Computed values

HSE06 gives InCrS3 (R3c) a calculated smallest valence-to-conduction band separation at the same k-point of 1.73 eV and a calculated band gap with SOC of 1.62 eV.
LAK gives AgZnPS2O2 (C2) a harmonic mean of the directional hole effective masses of 0.930 mₑ.
r2SCAN+rVV10 shifted to the HSE06 gap predicts that ErI3 (C2/m) has a refractive index n for 589 nm light polarised normal to (001) of 2.15, a refractive index n along [100] at λ = 589 nm of 2.19 and a n_b(589 nm) of 2.19.
LDA predicts that MoPd4 (I4/m) has a volume per atom of 14.2 Å³/atom.
r2SCAN+rVV10 predicts that C20H15NO3 (P-1) has an electron effective mass along a of 4.7 mₑ.
r2SCAN predicts that SrPdPtSn (R3m) has a Sr 4d projected DOS at the Fermi level (states/eV per Sr atom) of 0.28, a Pd 4d projected DOS at the Fermi level (states/eV per Pd atom) of 0.24, a Pt 5d projected DOS at the Fermi level (states/eV per Pt atom) of 0.29, a Sn 5s projected DOS at the Fermi level (states/eV per Sn atom) of 0.037 and a Sn 5p projected DOS at the Fermi level (states/eV per Sn atom) of 0.65.
r2SCAN+rVV10 with HSE06 band edges predicts that a Ni_As center in SbAs3Se6 (P21/m) (site 2e at 0.59 0.25 0.63, in the growth that favours it most) has an energy of defect formation with the Fermi level at the gap centre of 0.38 eV.
r2SCAN+rVV10 predicts that Sr4SbNTe (Cmcm) has a dE_g/dP of -69.2 meV/GPa, a calculated band gap volume deformation potential of 3.02 eV, a calculated a_V (lowest direct gap) of 2.84 eV and a bulk modulus of elasticity of 43.6 GPa.
r2SCAN gives ScTe (P63/mmc) a K_0 of 69 GPa.
r2SCAN gives CsSr4YAs4 (C2/m) a formation energy per atom of -1.12 eV/atom.
PBEsol gives Mn3HgS2Se2 (R3m) (remark: not the ground state) a softest optical mode frequency at q = 0 (negative if unstable) of 23.44 cm-1.
r2SCAN predicts that Ag2HfTeO6 (R3) (remark: elastically unstable) has a density of 7.37 g/cm3.
r2SCAN gives Sr2PtZnN (P4/mmm) a volume per atom of 22.6 Å³/atom.
r2SCAN predicts that CaLa4Al5 (P4/mmm) has a 5d-projected electron count per La site in the occupied bands of 2.3, a mean energy of the filled lanthanum 5d states measured from the Fermi level of -1.83 eV, a 4f-projected electron count per La site in the occupied bands of 0.2, a mean energy of the filled lanthanum 4f states measured from the Fermi level of -0.96 eV, a 3p-projected electron count per Al site in the occupied bands of 2.1 and a mean energy of the filled aluminum 3p states measured from the Fermi level of -1.43 eV.
r2SCAN+SOC gives a Sb_Se center (next to 4 Ca and 1 Sn) in Ca2SnSe4 (Pbam) (1 in 16) (remark: doubtful: it includes the strain energy of another functional's geometry) a substitution energy of 3.19 eV.
r2SCAN predicts that Ca5Pt3 (I4/mcm) has a volume per atom of 24.1 Å³/atom.